Calculated properties

When rhombohedral Pt₃Cu₄ in R3m (ε_biax = +1.5% in the (10-10) plane) is calculated with r2SCAN, the density of electronic states g(E) within roughly 0.2 eV on either side of the Fermi level is 0.465 states/eV per atom, the E_strained − E_unstrained is 5.931 meV per atom and the mean biaxial stress (tension positive) is 4.756 GPa. We ran PBEsol on YInH6 in R-3m and found that its density of electronic states g(E) within roughly 0.2 eV on either side of the Fermi level is 0.198 states/eV per atom. We ran HSE06 on V in Im-3m (started as bcc) and found that its density of electronic states g(E) within roughly 0.2 eV on either side of the Fermi level is 1.172 states/eV per atom and its average electron speed at the Fermi level is 6.303 10⁵ m/s. We ran HSE06 on BaCe4Y4 in I4/mmm and found that its density of electronic states g(E) within roughly 0.2 eV on either side of the Fermi level is 1.577 states/eV per atom. When monoclinic Mn₄CuAgGa₂ in Pm (at the lattice parameters of V₄CuAgGa₂) is calculated with r2SCAN, the density of electronic states g(E) within roughly 0.2 eV on either side of the Fermi level is 0.495 states/eV per atom, the spin polarization around the Fermi energy is -31.04 % and the largest on-site spin moment is 3.723 μ_B. When tetragonal TiIn₃ in I4/mmm is calculated with PBEsol, the density of electronic states g(E) within roughly 0.2 eV on either side of the Fermi level is 0.516 states/eV per atom, the average electron speed at the Fermi level is 4.392 10⁵ m/s, the VRH shear modulus G is 47.38 GPa, the VRH Young's modulus is 119.7 GPa, the single-crystal elastic constant C11 is 136.3 GPa and the single-crystal elastic constant C12 is 77.87 GPa. We ran AM05 on tetragonal LaAuZn₂Sn in I4mm and found that its density of electronic states g(E) within roughly 0.2 eV on either side of the Fermi level is 0.415 states/eV per atom. When cubic Zr₃Ir in Pm-3n is calculated with LAK, the density of electronic states g(E) within roughly 0.2 eV on either side of the Fermi level is 1.255 states/eV per atom. When cubic Zn₄Te₃O in P-43m is calculated with r2SCAN (remark: doubtful), the density of electronic states g(E) within roughly 0.2 eV on either side of the Fermi level is 0.189 states/eV per atom. When orthorhombic OsOBr₂ in Immm is calculated with LDA, the density of electronic states g(E) within roughly 0.2 eV on either side of the Fermi level is 0.227 states/eV per atom and the average electron speed at the Fermi level is 7.896 10⁵ m/s. We ran SCAN on tetragonal IrO₂ in P4₂/mnm (under uniaxial strain of -1% in the [110] direction) and found that its density of electronic states g(E) within roughly 0.2 eV on either side of the Fermi level is 0.467 states/eV per atom. When V2MnFe in Fm-3m is calculated with r2SCAN (remark: doubtful), the density of electronic states g(E) within roughly 0.2 eV on either side of the Fermi level is 0.445 states/eV per atom, the average electron speed at the Fermi level is 4.540 10⁵ m/s, the spin polarization around the Fermi energy is 40.52 % and the largest on-site spin moment is 2.921 μ_B. When rhombohedral Ga₄BN₄Sb in R3m is calculated with PBEsol, the density of electronic states g(E) within roughly 0.2 eV on either side of the Fermi level is 0.094 states/eV per atom. We ran optB86b-vdW on rhombohedral YFe₂Zn in R3m and found that its density of electronic states g(E) within roughly 0.2 eV on either side of the Fermi level is 0.776 states/eV per atom, its average electron speed at the Fermi level is 2.257 10⁵ m/s, its spin polarization around the Fermi energy is -5.34 % and its largest on-site spin moment is 1.388 μ_B. We ran BLYP on rhombohedral Ti₂TaNbC₃ in R3m and found that its density of electronic states g(E) within roughly 0.2 eV on either side of the Fermi level is 0.546 states/eV per atom. When tetragonal Cr₂Al in I4/mcm is calculated with WC, the density of electronic states g(E) within roughly 0.2 eV on either side of the Fermi level is 1.127 states/eV per atom.